Computed values

| compound | symmetry | theory | wavelength (dip in reflectance) [nm] | reflectance (dip in reflectance) [%] |
|---|---|---|---|---|
| CaY2Al9 | R-3m | DFT-r2SCAN | 510 | 62 |
| Y2Sc2BiSb | I4mm | r2SCAN+rVV10 | 600 | 31 |
| cubic GaCu6Ca12 | Im-3, no. 204 | DFT-r2SCAN | 660 | 60 |
| tetragonal Ni2Zr2Mg | P4/mbm, no. 127 | DFT-r2SCAN | 510 | 50 |